Calculated properties

We ran DFT (r2SCAN) on Zr₅SnSb₂ (I4/mcm, no. 140) and found that its antimony 5s occupation number per atom is 1.5, its occupied Sb 5s band center relative to the Fermi level is -10.29 eV, its antimony 5p occupation number per atom is 3.6 and its occupied Sb 5p band center relative to the Fermi level is -3.70 eV.

When Y₂CuSn₂ (C2/m, no. 12) is calculated with DFT (r2SCAN), the resistivity–mean free path product along the worst axis is 36.6 ×10⁻¹⁶ Ω m² and the current spin polarization is 17 %.

We ran HSE06+BSE on Rb₂KTlBr₄ (P2/m, no. 10) and found that its refractive index at 589 nm including excitonic effects is 1.999.

When AuTeO₄ (P2₁/c, no. 14) is calculated with DFT (r2SCAN), the resistivity–mean free path product along the worst axis is 317 ×10⁻¹⁶ Ω m².

When NOCl (P2₁/c, no. 14) is calculated with r2SCAN+rVV10, the conduction-band effective mass at 6° from the c axis is 2.5 m0, the me* along b is 4.3 m0 and the electron effective mass m* along a direction tilted 6° from the reciprocal axis a* is 6.8 m0.

When Ga(010) on BP(110) (zinc blende structure) is calculated with r2SCAN+rVV10, the interfacial spacing d is 1.86 Å.

When ordered Cd₀.₆Zn₀.₄Se₀.₂Te₀.₈ (100) (I4̄m2, no. 119) (t_film = 4.4 Å) is calculated with BEEF-vdW (remark: doubtful: it includes the strain energy of another functional's geometry), the surface energy σ is 0.2 J/m^2.

We ran r2SCAN+rVV10 with HSE06 band edges on Immm Ti3B4(001) on I4/mcm AgAuF4(101) (remark: this method failed a lab check: a barrier's change between two metals on one substrate) and found that its n-SBH is 0.62 eV and its p-SBH is 1.68 eV.

We ran DFT (r2SCAN) on Y₃Sc₄Ir₄ (Immm, no. 71) and found that its mean atoms-in-molecules (AIM) charge on Y is 1.66 e, its mean atoms-in-molecules (AIM) charge on Sc is 1.44 e and its mean atoms-in-molecules (AIM) charge on Ir is -2.69 e.

When Ti2AlSb3 (P-4m2) is calculated with DFT (r2SCAN), the interband ε2 at 3 eV is 25 and the interband ε2 at 5 eV is 14.

When Hf₂CSn MAX phase (+2.25% [11̄00]/[0001] shear strain) is calculated with DFT-PBEsol, the softest optical mode frequency at q = 0 (negative if unstable) is 52.00 cm^-1.

When Cs₂KCoH₆ (Fm3̄m, no. 225) is calculated with MACE-MPA-0 (machine-learned potential) (remark: without LO-TO splitting), the highest optical phonon frequency at Γ is 1685 cm^-1.

When KSrNb₂O₆F (001) (Immm, no. 71) (K termination above 2 O, from the bulk band edges) is calculated with hybrid DFT (HSE06), the surface electron affinity is 2.0 eV.

We ran a dielectric-dependent hybrid+SOC on β-Al0.75Ga1.25O3/β-Al0.5In0.5GaO3 on β-Ga2O3(010) (remark: this method failed a lab check: barrier for holes) and found that its valence-band offset (β-Al₀.₇₅Ga₁.₂₅O₃ minus β-Al₀.₅In₀.₅GaO₃) is -0.212 eV.

When Ca₂P₂O₇ (C2/m, no. 12) is calculated with hybrid DFT (HSE06), the softest optical mode frequency at q = 0 (negative if unstable) is 97.37 cm^-1.

We ran DFT (r2SCAN) on perovskite-type LaRh₃B and found that its closest Rh–B contact distance is 2.13 Å and its closest La–Rh contact distance is 3.01 Å.

When LiPaVS₄ (Imma, no. 74) is calculated with DFT (r2SCAN), the mh* along a is 1.8 m0, the hole effective mass along the b axis is 13 m0 and the m*h,∥c is 21 m0.

We ran r2SCAN+rVV10 on Zn₄MnSe₅ (I4̄, no. 82) and found that its elastic stiffness C16 is 9.4 GPa.

We ran DFT (r2SCAN) on NaNiMnTe₃ (P2₁/m, no. 11) and found that its total DOS at the Fermi energy calculated with SOC is 0.43 per eV per atom.

When CaYAuIn (P4mm) is calculated with DFT (r2SCAN), the indium electric field gradient (Vzz) is -10.1 ×10²¹ V/m², the indium electric field gradient (EFG) asymmetry parameter is 0.00, the magnitude of CQ(In) is 188 MHz and the highest In NQR frequency is 31.3 MHz.

We ran r2SCAN+rVV10 on SnHPO₄ (P2₁/c, no. 14) and found that its mean on-site interatomic force constant (IFC) for Sn is 125 N/m, its mean on-site interatomic force constant (IFC) for H is 190 N/m, its mean on-site interatomic force constant (IFC) for P is 993 N/m and its mean on-site interatomic force constant (IFC) for O is 356 N/m.

When GeSb₄Se₄ (P3̄m1, no. 164) is calculated with r2SCAN+rVV10, the ⟨V_Bader⟩(Ge) is 18.4 Å3, the ⟨V_Bader⟩(Sb) is 27.6 Å3 and the ⟨V_Bader⟩(Se) is 28.9 Å3.

When Pt₄AuSn (001) (P2₁/m, no. 11) (t_film = 13.8 Å) is calculated with hybrid DFT (HSE06) (remark: doubtful: it includes the strain energy of another functional's geometry), the surface energy σ is 1.2 J/m^2.

When Zn2SnSiAs4 (I-4) is calculated with DFT (r2SCAN), the slope of Eg(T) at T = 300 K is -0.37 meV/K, the zero-point renormalization of the band gap is -61 meV, the ΔEg at 300 K relative to the static-lattice gap is -135 meV, the ΔEg (0 K → 300 K) is -74 meV and the directionally averaged high-frequency permittivity is 12.10.